formula  symmetry  theory  lowest zone-center optical phonon frequency (negative if imaginary) [cm^-1]
TaCu  No. 129  r2SCAN meta-GGA  104.1